At the DFT-r2SCAN level, NiPdPt2Sc4 in R-3m (at a pressure of 8 GPa) shows a volume change of -5.113 %.